First-principles data

[PBEsol + SOC] L12 ZnPt3 (space group Pm-3m): temperature coefficient of resistivity at room temperature = 0.35 % per K, 77 K resistivity = 4.9 μΩ·cm, 8 nm wire resistivity at room temperature along the best of three axes = 34 μΩ·cm, current-weighted MFP at room temperature = 3.5 nm, Drude lifetime τD at room temperature = 7.2 fs, electronic thermal conductivity from the Wiedemann–Franz law at room temperature = 29 W/(m·K)
[r2SCAN] Ca2Cu2Ga (space group Immm): temperature coefficient of resistivity at room temperature = 0.35 % per K, 77 K resistivity = 3.5 μΩ·cm, 8 nm wire resistivity at room temperature along the best of three axes = 17 μΩ·cm, current-weighted MFP at room temperature = 8.9 nm, Drude lifetime τD at room temperature = 13 fs, electronic thermal conductivity from the Wiedemann–Franz law at room temperature = 38 W/(m·K)
[PBEsol + SOC] CaTaIr2Al (space group I-4m2): temperature coefficient of resistivity at room temperature = 0.35 % per K, 77 K resistivity = 7.7 μΩ·cm, 8 nm wire resistivity at room temperature along the best of three axes = 45 μΩ·cm, current-weighted MFP at room temperature = 4.4 nm, Drude lifetime τD at room temperature = 11 fs, electronic thermal conductivity from the Wiedemann–Franz law at room temperature = 18 W/(m·K)
[r2SCAN] Zr4C2SbSe (space group P-6m2): temperature coefficient of resistivity at room temperature = 0.38 % per K, 77 K resistivity = 5.4 μΩ·cm, 8 nm wire resistivity at room temperature along the best of three axes = 42 μΩ·cm, current-weighted MFP at room temperature = 6.5 nm, Drude lifetime τD at room temperature = 9.6 fs, electronic thermal conductivity from the Wiedemann–Franz law at room temperature = 20 W/(m·K)
[r2SCAN] Pt2NbTa (space group Cmmm): temperature coefficient of resistivity at room temperature = 0.36 % per K, 77 K resistivity = 1.5 μΩ·cm, 8 nm wire resistivity at room temperature along the best of three axes = 15 μΩ·cm, current-weighted MFP at room temperature = 9.9 nm, Drude lifetime τD at room temperature = 12 fs, electronic thermal conductivity from the Wiedemann–Franz law at room temperature = 73 W/(m·K)
[r2SCAN] Ti3O2 (space group R-3c): temperature coefficient of resistivity at room temperature = 0.42 % per K, 77 K resistivity = 6.4 μΩ·cm, 8 nm wire resistivity at room temperature along the best of three axes = 89 μΩ·cm, current-weighted MFP at room temperature = 5.8 nm, Drude lifetime τD at room temperature = 22 fs, electronic thermal conductivity from the Wiedemann–Franz law at room temperature = 10 W/(m·K)
[PBEsol] trigonal V6C5: temperature coefficient of resistivity at room temperature = 0.49 % per K, 77 K resistivity = 2.5 μΩ·cm, 8 nm wire resistivity at room temperature along the best of three axes = 69 μΩ·cm, current-weighted MFP at room temperature = 4.4 nm, Drude lifetime τD at room temperature = 18 fs, electronic thermal conductivity from the Wiedemann–Franz law at room temperature = 13 W/(m·K)
[r2SCAN] Zn6MgSc5 (space group Immm): temperature coefficient of resistivity at room temperature = 0.36 % per K, 77 K resistivity = 5.5 μΩ·cm, 8 nm wire resistivity at room temperature along the best of three axes = 45 μΩ·cm, current-weighted MFP at room temperature = 5.2 nm, Drude lifetime τD at room temperature = 12 fs, electronic thermal conductivity from the Wiedemann–Franz law at room temperature = 22 W/(m·K)
[r2SCAN] Nb2CS MAX phase: temperature coefficient of resistivity at room temperature = 0.38 % per K, 77 K resistivity = 6.8 μΩ·cm, 8 nm wire resistivity at room temperature along the best of three axes = 44 μΩ·cm, current-weighted MFP at room temperature = 2.9 nm, Drude lifetime τD at room temperature = 4.3 fs, electronic thermal conductivity from the Wiedemann–Franz law at room temperature = 16 W/(m·K)